Calculated properties

CuPt-ordered AlGaAs2, biaxial ε_∥ = +0.75%, (0001) plane / GW (G0W0@HSE06) / calculated smallest direct gap 1.939 eV
K2NiF4-type TiSr2O4, [110], [001] shear strain component = +4.5% / DFT (PBEsol) / calculated smallest direct gap 2.069 eV
CsHf2N3 (P-3m1) / PBE0-1/3 / calculated smallest direct gap 4.150 eV
Sn3TiSe8, 2D slab, -0.75% in-plane uniaxial strain perpendicular to the shortest lattice vector / hybrid DFT (HSE06) / calculated smallest direct gap 1.257 eV / energy relative to the unstrained cell 0.459 meV/atom / uniaxial stress, positive in tension -0.458 N/m
Zn2CsBO3Cl2 (R32), biaxial ε_∥ = -1.5%, (0001) plane / rSCAN / calculated smallest direct gap 4.710 eV
SnCdPbTe3 (P3m1), biaxial ε_∥ = +2.4%, (0001) plane / HSEsol / calculated smallest direct gap 0.832 eV
In6Sr4O12Te (I-43m) / LC-ωPBE / calculated smallest direct gap 7.248 eV / shear modulus (Hill average) 13.56 GPa / Young's modulus (Hill average) 38.14 GPa / elastic constant C11 78.29 GPa / elastic constant C12 62.37 GPa / elastic constant C44 19.38 GPa
CaAt2 (P-3m1), biaxial ε_∥ = +3%, (0001) plane / CAM-B3LYP / calculated smallest direct gap 6.303 eV
gamma-InSe (R3m), -2.4% uniaxial strain along [11-20] / rev-vdW-DF2 / calculated smallest direct gap 0.305 eV [measured: unstrained InSe (rhombohedral, R3m): smallest direct gap 1.35 eV]
Al2CdSeTe3 (P1), under uniaxial strain of +3% in the [010] direction, other dimensions fixed / hybrid DFT (HSE06) / calculated smallest direct gap 2.378 eV
InSb3S2Se2Te2 (Cm), in the unit cell of BiSb3S2Se2Te2 / HSE06+D3(BJ) / calculated smallest direct gap 0.662 eV
NaYSTe (R3m) / hybrid DFT (HSE06) / calculated smallest direct gap 2.888 eV
C7H8Se (P21) / HSE12 / calculated smallest direct gap 4.578 eV
Au2S (Pn-3m), P = 1 GPa / M05-2X / calculated smallest direct gap 5.278 eV
GaAlLi2K4P4 (I222), biaxial ε_∥ = +1.5%, (001) plane / DFT (LDA) / calculated smallest direct gap 1.636 eV
orthorhombic SiS2, under uniaxial strain of +3% in the [100] direction, other dimensions fixed / DD-RSH-CAM / calculated smallest direct gap 5.758 eV
AgRbS (P4/nmm) / DFT (PBEsol) / calculated smallest direct gap 0.619 eV
Ca2GeS4 (P21/m), +2.4% [001] uniaxial strain / hybrid DFT (HSE06) / calculated smallest direct gap 3.410 eV / energy relative to the unstrained cell 2.821 meV/atom / uniaxial stress, positive in tension 1.580 GPa
RbICl6 (R-3m) / revM11 / calculated smallest direct gap 6.880 eV / median energy of the optical transitions 9.807 eV
Y2Si2S7 (C2/m) / DSH / calculated smallest direct gap 3.489 eV
Sn2AgCuN2O2 (Pm) / hybrid DFT (HSE06) / calculated smallest direct gap 2.078 eV
HfGeO4 (I-4m2), in the unit cell of HfSnO4 / DD-PBE0 / calculated smallest direct gap 4.520 eV
Zn3S2Te (Imm2) / evGW@r2SCAN / calculated smallest direct gap 2.842 eV
Al2Ga3AsSb4 (Imm2), -1.5% [010] uniaxial strain / HSEsol / calculated smallest direct gap 0.907 eV